crystal; symmetry; method; result
rosiaite-type SrSb2O6; -; r²SCAN+rVV10; "cell volume (9 atoms) 129.2 Å³; volume per atom 14.35 Å³"
Zr2GaC; R3m; PET-MAD-S 1.6 (machine-learned potential); cell volume (hexagonal axes, Z = 3) 204.6 Å³